First-principles data

TiPt (space group Pnma), (010) slab, 8.9 Å film | r2SCAN (remark: doubtful: it includes the strain energy of another functional's geometry) | surface energy γ 2.15 J/m²
amorphous Si58N42 at 2.467 g/cm³ | r2SCAN+rVV10 (remark: a learned potential made the glass; this method failed its lab check; its conductivities tend to be low) | harmonic (Allen-Feldman) thermal conductivity at 100 K 0.418 W/(m·K) | harmonic (Allen-Feldman) thermal conductivity at 150 K 0.626 W/(m·K) | harmonic (Allen-Feldman) thermal conductivity at 200 K 0.768 W/(m·K) | harmonic (Allen-Feldman) thermal conductivity at 250 K 0.867 W/(m·K) | harmonic (Allen-Feldman) thermal conductivity at 400 K 1.02 W/(m·K) | harmonic (Allen-Feldman) thermal conductivity at 500 K 1.07 W/(m·K)
lanthanum fluoroselenide (LaSeF) (space group P63/mmc), v_La | r2SCAN with HSE06 band edges | double donor level (2+/1+) above Ev 0.10 eV | double donor level (2+/1+) below Ec 2.53 eV | transition level (1+/3-) above Ev 0.98 eV | transition level (1+/3-) below Ec 1.65 eV
Rb2TaSCl5 (space group I4mm), As substituting for S, 1 in 4 | r2SCAN | total magnetic moment per cell 1 μ_B | highest spin moment of any atom 0.404 μ_B
Sc3Pd4Ag (space group R-3m), Cu substituting for Pd (next to 3 Ag, 6 Pd and 5 Sc), 1 in 16 | OFR2 (remark: doubtful: it includes the strain energy of another functional's geometry) | energy of substitution 1.13 eV
Ga2Al3As3Sb2 (space group Imm2), -1.5% biaxial strain in the (001) plane | HSE06 | V/N 24.9 Å³ per atom
Pd5Ag2 (space group R-3m) | r2SCAN | D(EF) 0.96 per eV per atom
SrGdCuTeSe2 (space group Cmcm) | HSE06 | theoretical energy gap 1.57 eV
Y2Pd5In (space group I4mm) | r2SCAN | E_form -0.79 eV atom⁻¹
TiTa5Nb2 (space group I4/mmm) | r2SCAN | ε′(633 nm) -4.7 | ε″(633 nm) 8.3
C9H10NO9Sm (space group P-1) | r2SCAN+rVV10 | closest Sm–O contact distance 2.32 Å
Zn3BeTe4 (space group P-43m) | HSE06 | theoretical Eg^dir 2.73 eV | theoretical band gap in the presence of spin-orbit coupling 2.42 eV
orthorhombic Mo5TeO16, (201) slab | r2SCAN (remark: may be polar) | surface energy γ 0.59 J/m²
LaFe2AsN (space group Cmcm) | r2SCAN with spin–orbit coupling | magnetocrystalline anisotropy constant 0.81 MJ/m³ | anisotropy energy E_ani 0.20 meV per magnetic atom
Fr2Li3I2Br3 (space group C2/m) | r2SCAN+D3(BJ)-ATM | theoretical energy gap 4.63 eV
LaCoGe (space group P4/nmm), spins ferromagnetic | vdW-DF-cx (remark: doubtful: it includes the strain energy of another functional's geometry) | E_form -0.60 eV atom⁻¹